Simulation summary

r2SCAN predicts that La2Pd5Pt in Pbam has a ħω_p of 4.26 eV, a root-mean-square Fermi velocity of 7.46 ×10⁵ m/s, a figure of merit ρ0λ of 21.1 ×10⁻¹⁶ Ω m², a smallest intraband plasma frequency of 4.04 eV, a ħω_p (max) of 4.54 eV and a ρλ along the most favorable axis of 18.4 ×10⁻¹⁶ Ω m².
r2SCAN predicts that ScWMn in Imma has a ħω_p of 2.74 eV, a root-mean-square Fermi velocity of 2.52 ×10⁵ m/s, a figure of merit ρ0λ of 18.4 ×10⁻¹⁶ Ω m², a smallest intraband plasma frequency of 2.17 eV, a ħω_p (max) of 3.58 eV and a ρλ along the most favorable axis of 12.1 ×10⁻¹⁶ Ω m².